We ran HSE on cubic SnS<sub>2</sub> (#227) (pressurized to 3 GPa) and found that its lattice parameter a is 10.21 angstrom, its calculated density is 4.566 g/cm³, its mean NN distance is 2.542 angstrom, its shortest bond length from Sn to its first coordination sphere is 2.542 angstrom, its first-shell Sn bond distance (max.) is 2.542 angstrom and its volumetric strain is -5.809 %. Measurements on SnS2 (hexagonal, P-3m1) at ambient pressure find a density of 4.5 g/cm³.
When monoclinic MgNi<sub>3</sub>As<sub>2</sub> (#12) is calculated with r²SCAN, the CIE L* is 76, the a* is 1, the CIELAB yellow-blue coordinate b* is 6 and the CIELAB chroma C* is 6.
We ran r2SCAN+SOC on CB electrons in orthorhombic C<sub>5</sub>H<sub>7</sub>O<sub>2</sub>Tl (#45) and found that its thermopower S with 1e+18 carriers/cm³ at 300 K is -586 uV/K, its thermopower S with 1e+19 carriers/cm³ at 300 K is -388 uV/K, its thermopower S with 1e+20 carriers/cm³ at 300 K is -192 uV/K and its thermopower S with 1e+21 carriers/cm³ at 300 K is -65 uV/K.
We ran HSE on orthorhombic Cs<sub>2</sub>Be<sub>3</sub>S<sub>4</sub> (#72) and found that its computed direct gap E<sub>g</sub>^dir is 4.02 eV and its computed E<sub>gap</sub> with SO coupling is 3.92 eV.
When tetragonal YScCu<sub>2</sub> (#123) is calculated with r²SCAN, the 11 component of the elastic stiffness tensor in Voigt notation is 132 GPa, the 12 component of the elastic stiffness tensor in Voigt notation is 55.4 GPa, the 13 component of the elastic stiffness tensor in Voigt notation is 60.7 GPa, the 33 component of the elastic stiffness tensor in Voigt notation is 139 GPa, the 44 component of the elastic stiffness tensor in Voigt notation is 37.4 GPa and the 66 component of the elastic stiffness tensor in Voigt notation is 44.7 GPa.
When interstitial As diffusion in GaP (zinc-blende, -1 charge state) is calculated with r²SCAN, the migration energy barrier for 3D percolation is 1.06 eV.
We ran r2SCAN+SOC on holes in LiGaRh4O8 (F-43m) (remark: The undoped crystal's own electrons and holes change the coefficient by 10 μV/K or more up to 10¹⁹ per cm³ at 900 K, and the second set's often at heavier doping and lower temperature too. Those values, of which some even have their sign reversed, hang on the gap, and on giving electrons and holes the same relaxation time. r2SCAN usually makes a gap too narrow. HSE06 gives these bands a gap of 2.67 eV; The holes are so heavy that they may hop rather than move in bands, which the calculation assumes) and found that its (S²σ/τ)_max at T = 300 K is 16 ×10¹⁰ W/(m K² s), its (S²σ/τ)_max at T = 600 K is 17 ×10¹⁰ W/(m K² s) and its (S²σ/τ)_max at T = 900 K is 15 ×10¹⁰ W/(m K² s).
When cubic Zr<sub>2</sub>AgGa (#225) is calculated with PET-MAD-S 1.6 (machine-learned potential), the wavenumber of the lowest-lying optical phonon at the Brillouin zone centre (negative if imaginary) is 113.3 cm-1.